{"compound": "Ti2PN", "space_group": "P4/mmm", "method": "DFT-PBE", "unit cell volume [Å³]": 50.77, "number of formula units Z": 1, "volume per atom [Å³]": 12.69}
{"compound": "YScS", "space_group": "P4/nmm", "method": "DFT-r2SCAN", "unit cell volume [Å³]": 138.1, "number of atoms in the cell": 6, "volume per atom [Å³]": 23.02}
{"compound": "inverse perovskite Ti3InN", "method": "DFT-r2SCAN", "unit cell volume (Z = 1) [Å³]": 73.13, "volume per atom [Å³]": 14.63}
{"compound": "LaSnSiSb", "space_group": "Pmmm", "method": "DFT-r2SCAN", "unit cell volume (4 atoms) [Å³]": 102.1, "volume per atom [Å³]": 25.54}
{"compound": "Sb3Te2", "space_group": "P-3m1", "method": "DFT-r2SCAN", "unit cell volume [Å³]": 998.4, "number of formula units Z": 6}
{"compound": "FeScSe3", "space_group": "C2/m", "method": "r2SCAN+rVV10", "unit cell volume (120 atoms) [Å³]": 2610, "volume per atom [Å³]": 21.75}
{"compound": "MgAl2O4 (magnesium aluminium oxide)", "space_group": "Imma", "method": "DFT-r2SCAN", "unit cell volume (56 atoms) [Å³]": 525.3}
{"compound": "In3SbTe2 (indium antimony telluride)", "space_group": "Immm", "method": "DFT-r2SCAN", "unit cell volume [Å³]": 352.8, "number of atoms in the cell": 12}
{"compound": "Sc2WO6", "space_group": "P-31m", "method": "DFT-r2SCAN", "unit cell volume [Å³]": 101.4, "number of formula units Z": 1, "volume per atom [Å³]": 11.27}
{"compound": "Cu4SiGeTe6", "space_group": "Cm", "method": "MACE-MPA-0 (machine-learned potential)", "unit cell volume (24 atoms) [Å³]": 654.9}
{"compound": "β-silver vanadium trioxide", "space_group": "Cm", "method": "r2SCAN+rVV10", "unit cell volume [Å³]": 488.8, "number of atoms in the cell": 40, "volume per atom [Å³]": 12.22}
{"compound": "Cu4BiAsP2S4", "space_group": "Pm", "method": "DFT-PBEsol", "unit cell volume (12 atoms) [Å³]": 229.2}
{"compound": "Sb2Te3 (diantimony tritelluride)", "space_group": "R-3m", "method": "vdW-DF2", "unit cell volume (hexagonal axes) [Å³]": 583.7, "number of formula units Z": 3}
{"compound": "YNi2Mg3", "space_group": "P6/mmm", "method": "DFT-PBEsol", "unit cell volume [Å³]": 108.9, "number of formula units Z": 1, "volume per atom [Å³]": 18.14}
{"compound": "Ce6BO6N3", "space_group": "P21", "method": "DFT-r2SCAN", "unit cell volume (Z = 2) [Å³]": 473.6}
{"compound": "K2Sr6CrTi4Os3O24", "space_group": "R-3m", "method": "r2SCAN+U", "unit cell volume (hexagonal axes, 120 atoms) [Å³]": 1438}
{"compound": "Sr4YZn5", "space_group": "P4/mmm", "method": "DFT-r2SCAN", "unit cell volume [Å³]": 276.9, "number of formula units Z": 1, "volume per atom [Å³]": 27.69}
{"compound": "AgCuAl2Se4", "space_group": "I-42m", "method": "AM05+U", "unit cell volume [Å³]": 365.2, "number of atoms in the cell": 16}
{"compound": "PtGaAl", "space_group": "P4/nmm", "method": "DFT-r2SCAN", "unit cell volume [Å³]": 103.4, "number of formula units Z": 2}
{"compound": "alpha-TeO2", "space_group": "P41212", "method": "HSEsol", "unit cell volume (12 atoms) [Å³]": 173.2}
{"compound": "Ti3CuAg2S8", "space_group": "R-3m", "method": "DFT-PBEsol", "unit cell volume (hexagonal axes) [Å³]": 783.3, "number of atoms in the cell": 42}
{"compound": "ScB2N3", "space_group": "R32", "method": "rVV10", "unit cell volume (hexagonal axes, Z = 6) [Å³]": 419.6, "volume per atom [Å³]": 11.66}
{"compound": "Nb4Ni", "space_group": "Fmmm", "method": "vdW-DF2", "unit cell volume (Z = 4) [Å³]": 354.6}
{"compound": "Pd2Zn", "space_group": "I4/mmm", "method": "DFT-r2SCAN", "unit cell volume [Å³]": 85.68, "number of formula units Z": 2}